First-principles data

Formula & Symmetry & Functional & Remark & Result \\
\hline
CaAg2SiTe4 & I-42m & r²SCAN and r²SCAN+rVV10 & has imaginary modes & high-frequency dielectric constant ε_∞ 7.46; n 2.73; Δn 0.007; below-bandgap Fresnel reflectance 0.215; clamped-ion polarisability 42.1 Å³ per formula unit; highest polar longitudinal optical phonon frequency 361 cm^-1 \\
KGe3TaO9 & P-6c2 & DFT (r2SCAN) & - & high-frequency dielectric constant ε_∞ 3.01; ionic dielectric constant 6.61; n 1.73; Δn 0.085; below-bandgap Fresnel reflectance 0.072; clamped-ion polarisability 20.7 Å³ per formula unit \\